We ran r2SCAN+rVV10 on Cl12 Fr4 Sb1 Tl1 (space group P4/mmm) and found that its closest Sb–Cl contact distance is 2.39 Å, its closest Tl–Cl contact distance is 2.60 Å and its closest Fr–Cl contact distance is 3.56 Å.
When Ag1 In2 Ni3 Zr2 (space group P-4m2) (+1.5% [001] uniaxial strain) is calculated with LDA, the electronic density of states near the Fermi level (within about 0.2 eV) is 0.678 states/eV per atom.